Simulation summary

tetragonal Pd6AgBi (space group P4/mmm); r2SCAN; B_0 152 GPa
orthorhombic Mn4FeGa (space group Amm2), gap: HSE06, wavelength: 248, period: 100, width: 30, height: 150; Meep, on r2SCAN; 248 nm extinction ratio as a wire-grid polarizer 26.9 dB; optical transmission through the wire-grid polarizer (WGP) at 248 nm 47 %
Hf2Ni3Zn (space group P4mm); r2SCAN; avg. Bader charge (Hf) 1.49 e; avg. Bader charge (Ni) -0.87 e; avg. Bader charge (Zn) -0.39 e
orthorhombic Ru3CuAl4 (space group Pmmm); r2SCAN; first-neighbor distance r(Ru–Al) 2.48 Å; first-neighbor distance r(Cu–Al) 2.57 Å
tetragonal Ca2Pd7GaP3 (space group I-4m2); r2SCAN; electric field gradient V_zz at Ca 0.80 ×10²¹ V/m²; η_Q(Ca) 0.44; Ca quadrupolar coupling constant C_Q (absolute value) 0.790 MHz; highest zero-field quadrupole resonance frequency of the Ca nuclei 0.166 MHz; electric field gradient V_zz at Ga 0.01 ×10²¹ V/m²
monoclinic LiHgI3 (space group C2/m); DD-r2SCANH; theoretical lowest direct bandgap 3.325 eV
CoNi6Zn (space group Fm-3m); PBEsol; ΔH_f -0.06 eV/atom
orthorhombic RuIr3O8 (space group Immm); r2SCAN; percent change in lattice parameter a per 1% change in volume 0.18; relative change in lattice constant b (%) for a volume expansion of 1% 0.40; Δc/c_0 in percent at a ΔV/V_0 of 1% 0.42
triclinic Hg9Sc2Ge4F24(001) (space group P-1); r2SCAN+D4; work function φ 4.96 eV
VAg3 (space group Pm-3m), on the lattice of VPd3; SevenNet-l3i5 (machine-learned potential) (remark: without LO-TO splitting); top zone-centre optical mode 231 cm-1
orthorhombic Ba2NiGe2 (space group Pbcm); r2SCAN; V/N 29.8 Å^3/atom
monoclinic RhIr2Zn (space group C2/m); r2SCAN; avg. Bader charge (Rh) -0.04 e; avg. Bader charge (Ir) -0.27 e; avg. Bader charge (Zn) 0.59 e